Simulation summary

powellite (CaMoO4); DFT-r2SCAN; one-dimensional r.m.s. amplitude of vibration of calcium atoms at 0 K 0.048 Å; one-dimensional r.m.s. amplitude of vibration of molybdenum atoms at 0 K 0.035 Å; one-dimensional r.m.s. amplitude of vibration of oxygen atoms at 0 K 0.060 Å
Ba2GaNbO6 in #225; DFT-r2SCAN; one-dimensional r.m.s. amplitude of vibration of barium atoms at 0 K 0.034 Å; one-dimensional r.m.s. amplitude of vibration of gallium atoms at 0 K 0.037 Å; one-dimensional r.m.s. amplitude of vibration of niobium atoms at 0 K 0.030 Å; one-dimensional r.m.s. amplitude of vibration of oxygen atoms at 0 K 0.056 Å
RuP in #62; DFT-r2SCAN; one-dimensional r.m.s. amplitude of vibration of ruthenium atoms at 0 K 0.036 Å; one-dimensional r.m.s. amplitude of vibration of phosphorus atoms at 0 K 0.044 Å
Y3CuGeSe7 in P63; DFT-r2SCAN; one-dimensional r.m.s. amplitude of vibration of yttrium atoms at 0 K 0.043 Å; one-dimensional r.m.s. amplitude of vibration of copper atoms at 0 K 0.053 Å; one-dimensional r.m.s. amplitude of vibration of germanium atoms at 0 K 0.040 Å; one-dimensional r.m.s. amplitude of vibration of selenium atoms at 0 K 0.043 Å
PrCo2Ge2 in I4/mmm; DFT-r2SCAN; one-dimensional r.m.s. amplitude of vibration of praseodymium atoms at 0 K 0.034 Å; one-dimensional r.m.s. amplitude of vibration of cobalt atoms at 0 K 0.041 Å; one-dimensional r.m.s. amplitude of vibration of germanium atoms at 0 K 0.039 Å
Tl3Co(NO2)6 in #202; r²SCAN+U; one-dimensional r.m.s. amplitude of vibration of thallium atoms at 0 K 0.050 Å; one-dimensional r.m.s. amplitude of vibration of cobalt atoms at 0 K 0.041 Å; one-dimensional r.m.s. amplitude of vibration of nitrogen atoms at 0 K 0.059 Å; one-dimensional r.m.s. amplitude of vibration of oxygen atoms at 0 K 0.078 Å
Mg2Al2Se5 in P-3m1; r²SCAN+rVV10; one-dimensional r.m.s. amplitude of vibration of magnesium atoms at 0 K 0.061 Å; one-dimensional r.m.s. amplitude of vibration of aluminum atoms at 0 K 0.053 Å; one-dimensional r.m.s. amplitude of vibration of selenium atoms at 0 K 0.043 Å
MnAuO3 in #11; r²SCAN+U; one-dimensional r.m.s. amplitude of vibration of manganese atoms at 0 K 0.038 Å; one-dimensional r.m.s. amplitude of vibration of gold atoms at 0 K 0.028 Å; one-dimensional r.m.s. amplitude of vibration of oxygen atoms at 0 K 0.055 Å
La2BiCuS5 in #62; DFT-r2SCAN; one-dimensional r.m.s. amplitude of vibration of lanthanum atoms at 0 K 0.037 Å; one-dimensional r.m.s. amplitude of vibration of bismuth atoms at 0 K 0.035 Å; one-dimensional r.m.s. amplitude of vibration of copper atoms at 0 K 0.057 Å; one-dimensional r.m.s. amplitude of vibration of sulfur atoms at 0 K 0.053 Å
GeIrTe in #14; DFT-r2SCAN; one-dimensional r.m.s. amplitude of vibration of germanium atoms at 0 K 0.036 Å; one-dimensional r.m.s. amplitude of vibration of iridium atoms at 0 K 0.026 Å; one-dimensional r.m.s. amplitude of vibration of tellurium atoms at 0 K 0.031 Å
LaCrAsO in #129; DFT-r2SCAN; one-dimensional r.m.s. amplitude of vibration of lanthanum atoms at 0 K 0.033 Å; one-dimensional r.m.s. amplitude of vibration of chromium atoms at 0 K 0.047 Å; one-dimensional r.m.s. amplitude of vibration of arsenic atoms at 0 K 0.044 Å; one-dimensional r.m.s. amplitude of vibration of oxygen atoms at 0 K 0.057 Å
Bi2FeO(SeO3)2Cl3 in #11; r²SCAN+U+rVV10; one-dimensional r.m.s. amplitude of vibration of bismuth atoms at 0 K 0.036 Å; one-dimensional r.m.s. amplitude of vibration of iron atoms at 0 K 0.041 Å; one-dimensional r.m.s. amplitude of vibration of selenium atoms at 0 K 0.038 Å; one-dimensional r.m.s. amplitude of vibration of chlorine atoms at 0 K 0.061 Å; one-dimensional r.m.s. amplitude of vibration of oxygen atoms at 0 K 0.060 Å
Zn7P10 in #43; DFT-r2SCAN; one-dimensional r.m.s. amplitude of vibration of zinc atoms at 0 K 0.050 Å; one-dimensional r.m.s. amplitude of vibration of phosphorus atoms at 0 K 0.048 Å
BaSn4(PO4)6 in #148; DFT-r2SCAN; one-dimensional r.m.s. amplitude of vibration of barium atoms at 0 K 0.042 Å; one-dimensional r.m.s. amplitude of vibration of tin atoms at 0 K 0.031 Å; one-dimensional r.m.s. amplitude of vibration of phosphorus atoms at 0 K 0.039 Å; one-dimensional r.m.s. amplitude of vibration of oxygen atoms at 0 K 0.060 Å
Mg6PdO8 in #225; DFT-r2SCAN; one-dimensional r.m.s. amplitude of vibration of magnesium atoms at 0 K 0.048 Å; one-dimensional r.m.s. amplitude of vibration of palladium atoms at 0 K 0.028 Å; one-dimensional r.m.s. amplitude of vibration of oxygen atoms at 0 K 0.051 Å
Cs2Rb2ZnAs2 in #166; r²SCAN+rVV10; one-dimensional r.m.s. amplitude of vibration of cesium atoms at 0 K 0.053 Å; one-dimensional r.m.s. amplitude of vibration of rubidium atoms at 0 K 0.062 Å; one-dimensional r.m.s. amplitude of vibration of zinc atoms at 0 K 0.054 Å; one-dimensional r.m.s. amplitude of vibration of arsenic atoms at 0 K 0.056 Å
2H-MoSe2; r²SCAN+rVV10; one-dimensional r.m.s. amplitude of vibration of molybdenum atoms at 0 K 0.032 Å; one-dimensional r.m.s. amplitude of vibration of selenium atoms at 0 K 0.037 Å
TmNbO4 in #15; DFT-r2SCAN; one-dimensional r.m.s. amplitude of vibration of thulium atoms at 0 K 0.030 Å; one-dimensional r.m.s. amplitude of vibration of niobium atoms at 0 K 0.032 Å; one-dimensional r.m.s. amplitude of vibration of oxygen atoms at 0 K 0.055 Å
ordered Mg0.9375Zn0.0625O in #123; DFT-r2SCAN; one-dimensional r.m.s. amplitude of vibration of magnesium atoms at 0 K 0.047 Å; one-dimensional r.m.s. amplitude of vibration of zinc atoms at 0 K 0.039 Å; one-dimensional r.m.s. amplitude of vibration of oxygen atoms at 0 K 0.051 Å
Rb2CuTaSe4 in #70; r²SCAN+rVV10; one-dimensional r.m.s. amplitude of vibration of rubidium atoms at 0 K 0.056 Å; one-dimensional r.m.s. amplitude of vibration of copper atoms at 0 K 0.053 Å; one-dimensional r.m.s. amplitude of vibration of tantalum atoms at 0 K 0.034 Å; one-dimensional r.m.s. amplitude of vibration of selenium atoms at 0 K 0.049 Å
BaCdPF in #129; DFT-r2SCAN; one-dimensional r.m.s. amplitude of vibration of barium atoms at 0 K 0.039 Å; one-dimensional r.m.s. amplitude of vibration of cadmium atoms at 0 K 0.043 Å; one-dimensional r.m.s. amplitude of vibration of phosphorus atoms at 0 K 0.053 Å; one-dimensional r.m.s. amplitude of vibration of fluorine atoms at 0 K 0.066 Å
MgCr2O4 in Fd-3m; r²SCAN+U; one-dimensional r.m.s. amplitude of vibration of magnesium atoms at 0 K 0.048 Å; one-dimensional r.m.s. amplitude of vibration of chromium atoms at 0 K 0.035 Å; one-dimensional r.m.s. amplitude of vibration of oxygen atoms at 0 K 0.050 Å
TlSmTe2 in #166; r²SCAN+rVV10; one-dimensional r.m.s. amplitude of vibration of thallium atoms at 0 K 0.045 Å; one-dimensional r.m.s. amplitude of vibration of samarium atoms at 0 K 0.038 Å; one-dimensional r.m.s. amplitude of vibration of tellurium atoms at 0 K 0.040 Å
Ti2CN in #166; DFT-r2SCAN; one-dimensional r.m.s. amplitude of vibration of titanium atoms at 0 K 0.037 Å; one-dimensional r.m.s. amplitude of vibration of carbon atoms at 0 K 0.049 Å; one-dimensional r.m.s. amplitude of vibration of nitrogen atoms at 0 K 0.049 Å